{"compound": "NaLiTaVO6", "space_group": "R3", "method": "PET-MAD-S 1.6 (machine-learned potential)", "unit cell volume (hexagonal axes) [Å³]": 318.5, "number of formula units Z": 3}
{"compound": "Hg4TeSe3", "space_group": "Pm", "method": "r2SCAN+D3(BJ)", "cell volume V [Å³]": 232.8, "number of formula units Z": 1}